{"compound": "ordered LiGa₀.₇₅Al₀.₂₅Ge", "space_group": "P4̄m2", "method": "r2SCAN meta-GGA", "energy of formation [eV per atom]": -0.34}
{"compound": "Ge1 Sc5 Te4", "space_group": "I4/m", "method": "BEEF-vdW", "remark": "doubtful: it includes the strain energy of another functional's geometry", "energy of formation [eV per atom]": -1.06}
{"compound": "La4NiSb5", "space_group": "P-4m2", "method": "r²SCAN+rVV10", "energy of formation [eV per atom]": -1.24}
{"compound": "Ag1 Cd2 Cu3 Se8 Si2", "space_group": "C2", "method": "r2SCAN meta-GGA", "energy of formation [eV per atom]": -0.46}